Computed values

Task: estimate the HSE12s result for Cd2Be3O5 (space group I-4m2).
Answer: calculated band gap 3.09 eV

Task: estimate the HSE06 with spin–orbit coupling result for In0.125Al0.875P/In0.125Ga0.875P on In0.125Ga0.875P(001).
Answer: conduction-band offset (In0.125Ga0.875P minus In0.125Al0.875P) 0.478 eV, valence-band offset (In0.125Al0.875P minus In0.125Ga0.875P) -0.468 eV, calculated energy gap of In0.125Al0.875P 2.187 eV and calculated energy gap of In0.125Ga0.875P 2.197 eV